DFT results

| crystal | symmetry | system | functional | result |
|---|---|---|---|---|
| KV$_5$S$_8$ | C2/m | neutral vacancy on the vanadium sublattice (v$_\text{V}$) (site 1 of 3), supercell size: 28 atoms | DFT (PBEsol) | density of states within about 0.4 eV of the Fermi level 0.593 states/eV per atom; net spin moment of the cell 0.000 μB; largest spin moment on one atom 0.000 μB; spin polarisation near the Fermi level 0.22 % |
| BiTe | F-43m | - | MS1 | density of states within about 0.4 eV of the Fermi level 0.804 states/eV per atom; energy relative to the rocksalt structure 301.9 meV/atom |
| B2 VTc | - | technetium-site cadmium (Cd$_\text{Tc}$), 1 of 16 replaced | r2SCAN meta-GGA | density of states within about 0.4 eV of the Fermi level 0.565 states/eV per atom |
| Ba$_2$Ir$_2$Al$_7$Sn | P2/m | - | HSE06 hybrid DFT | density of states within about 0.4 eV of the Fermi level 0.191 states/eV per atom |
| AgCu3Zn4 | P4/mmm | neutral Zn vacancy, 32-atom cell | r2SCAN meta-GGA | density of states within about 0.4 eV of the Fermi level 0.255 states/eV per atom |
| Ba3Mn2FeO9 | P3m1 | - | DFT (PBEsol) | density of states within about 0.4 eV of the Fermi level 0.437 states/eV per atom; spin polarisation near the Fermi level 31.37 %; largest spin moment on one atom 3.127 μB |
| Mg$_4$Pd$_6$SnPb | C2/m | - | HISS | density of states within about 0.4 eV of the Fermi level 0.277 states/eV per atom |
| SrMgAlSn$_2$ | I$\bar{4}$m2 | tin-site bismuth (Bi$_\text{Sn}$), 1 of 10 replaced | r2SCAN+SOC | density of states within about 0.4 eV of the Fermi level 0.307 states/eV per atom |
| CuO | P4$_2$/mmc | - | MS-B86bl | density of states within about 0.4 eV of the Fermi level 0.559 states/eV per atom |
| HfPd14Ag | P4/mmm | - | mBEEF | density of states within about 0.4 eV of the Fermi level 1.060 states/eV per atom |
| Fe$_2$NiGa | P4/mmm | neutral vacancy on the gallium sublattice (V$_\text{Ga}$), supercell size: 32 atoms | r2SCAN meta-GGA | density of states within about 0.4 eV of the Fermi level 0.614 states/eV per atom; spin polarisation near the Fermi level -54.20 %; net spin moment of the cell 44.63 μB; largest spin moment on one atom 2.761 μB |
| Sr2La4Pd3Pt3 | I4/mmm | - | HSEsol | density of states within about 0.4 eV of the Fermi level 0.473 states/eV per atom |